DFT results

1. LiCl3 [R-3m, rhombohedral]: HSE cell volume V (hexagonal axes) 279.8 Å³, number of formula units Z 3
2. YLu2Hg3 [P4/mmm, tetragonal]: SevenNet-l3i5 (machine-learned potential) conventional cell volume 149.8 Å³, number of atoms in the cell 6, volume per atom 24.96 Å³
3. Ti2CoRu2IrAl2 [R3m]: GGA-PBEsol cell volume (hexagonal axes) 319.0 Å³, number of formula units Z 3
4. GdLuCo2Si2 [Imma, orthorhombic]: GGA-PBEsol unit-cell volume (24 atoms) 394.8 Å³
5. KRhGe [Pnma, orthorhombic]: r²SCAN conventional cell volume (12 atoms) 346.8 Å³
6. Zr3MnO [Pm-3m, cubic]: r²SCAN conventional cell volume 88.03 Å³, number of formula units Z 1
7. PtCoCuAl2 [Cm, monoclinic]: HSE volume of the conventional unit cell 142.6 Å³, number of formula units Z 2
8. RbCdGaBr6 [P312]: GGA-PBEsol cell volume 310.2 Å³, number of formula units Z 1
9. TaNbCuAl3 [R3m, rhombohedral]: PET-MAD-S 1.6 (machine-learned potential) volume of the unit cell (hexagonal axes, Z = 3) 268.3 Å³, volume per atom 14.90 Å³
10. TaNb4P5 [R-3m, rhombohedral]: PET-OMat-S (machine-learned potential) unit cell volume (hexagonal axes) 495.7 Å³, number of formula units Z 3
11. Sc3Ga [P63/mmc]: GGA-PBEsol unit cell volume 162.0 Å³, number of atoms in the cell 8, volume per atom 20.24 Å³
12. HfNb3O8 [R-3m]: GGA-PBEsol volume of the unit cell (hexagonal axes) 367.1 Å³, number of formula units Z 3, volume per atom 10.20 Å³
13. BaSb2Se4 [Cmcm, orthorhombic]: r2SCAN+rVV10 unit cell volume 811.7 Å³, number of atoms in the cell 28
14. SnSi3 [P3m1, trigonal]: r²SCAN unit cell volume 93.83 Å³, number of formula units Z 1, volume per atom 23.46 Å³
15. AuZn2 [I4/mmm, tetragonal]: PET-OMAD-S (machine-learned potential) conventional cell volume 89.36 Å³, number of atoms in the cell 6
16. K3NaSn3Se8 [P4/nbm, tetragonal]: HSE06+D3 unit cell volume 852.0 Å³, number of formula units Z 2
17. zincblende SiGe: MS2 unit cell volume 171.2 Å³, number of formula units Z 4, volume per atom 21.39 Å³
18. B2 TiFe: OFR2 unit cell volume 25.04 Å³, number of formula units Z 1
19. La3Te2I2 [R-3m, rhombohedral]: r2SCAN+rVV10 unit-cell volume (hexagonal axes) 781.4 Å³, number of formula units Z 3
20. Sr2BiI [R-3m, rhombohedral]: PET-OMat-S (machine-learned potential) conventional cell volume (hexagonal axes) 506.5 Å³, number of atoms in the cell 12
21. Ca2MgC3N6 [C2/m]: GGA-PBEsol unit-cell volume (24 atoms) 312.6 Å³
22. AgMn2GaSe4 [Pmn2_1, orthorhombic]: r2SCAN+rVV10 unit-cell volume 393.0 Å³, number of formula units Z 2
23. ZrSnS3 [Pnma]: r2SCAN+rVV10 conventional cell volume 479.6 Å³, number of atoms in the cell 20, volume per atom 23.98 Å³
24. Ta2Mo2CN [I-4m2]: GGA-PBE unit cell volume 155.0 Å³, number of formula units Z 2
25. ScGe3As5 [P3m1, trigonal]: r2SCAN+rVV10 unit cell volume 407.9 Å³, number of formula units Z 2
26. BaSb [P-6m2, hexagonal]: SG4 unit-cell volume 165.3 Å³, number of atoms in the cell 4
27. ZrSnO4 [C2/c, monoclinic]: rigid-ion Morse (force field) volume of the unit cell 284.1 Å³, number of formula units Z 4, volume per atom 11.84 Å³
28. GeSi3O8 [C2/m, monoclinic]: DFT-LDA unit cell volume 193.7 Å³, number of atoms in the cell 24
29. FeAlSb [P4mm, tetragonal]: r2SCAN+rVV10 unit cell volume 161.3 Å³, number of formula units Z 3, volume per atom 17.92 Å³
30. Mo3Rh [Immm, orthorhombic]: SG4 conventional cell volume (8 atoms) 120.0 Å³
31. wurtzite CdS [P6_3mc, hexagonal]: GGA-PBEsol unit cell volume (4 atoms) 98.83 Å³
32. Sn3SiO8 [I-42m, tetragonal]: MACE-MPA-0 (machine-learned potential) unit cell volume 262.8 Å³, number of formula units Z 2